Simulation summary

We ran r²SCAN+rVV10 on Zr3SSe5 (Cm) and found that its conventional cell volume (18 atoms) is 454.6 Å³ and its volume per atom is 25.26 Å³.

When Sn3Sb2 (Pn-3m) is calculated with PET-OMat-S (machine-learned potential), the volume of the unit cell is 362.7 Å³ and the number of atoms in the cell is 10.

When Mg4Sb2O9 (P-3c1) is calculated with r²SCAN, the unit cell volume (30 atoms) is 323.1 Å³.

When Ba2IrZn3As4 (C2/m) is calculated with PBE, the unit-cell volume is 914.4 Å³, the number of atoms in the cell is 40 and the volume per atom is 22.86 Å³.

When Cd4SSe3 (Cm) is calculated with PBEsol, the volume of the conventional unit cell is 435.8 Å³ and the number of formula units Z is 2.

When La2C2N4IBr (Pm) is calculated with AM05, the unit cell volume is 175.0 Å³ and the number of formula units Z is 1.

When Ti4FeCo (P4/mmm) is calculated with r²SCAN, the cell volume (6 atoms) is 86.46 Å³ and the volume per atom is 14.41 Å³.

We ran r²SCAN on CaCuSi (P-6m2) and found that its cell volume (3 atoms) is 60.06 Å³.